Calculated properties

Cd3SnS3Te [No. 160]
functional: DFT-r2SCAN
cell volume V (hexagonal axes): 681.9 Å³
number of atoms in the cell: 24
volume per atom: 28.41 Å³

BaMg2Pb2 [No. 129]
functional: DFT-PBEsol
cell volume V: 297.6 Å³
number of formula units Z: 2

famatinite Cu3SbS4 [No. 121]
functional: vdW-DF3-opt1
cell volume V: 307.0 Å³
number of atoms in the cell: 16

ScFe5 [No. 191]
functional: DFT-PBEsol
cell volume V: 75.88 Å³
number of atoms in the cell: 6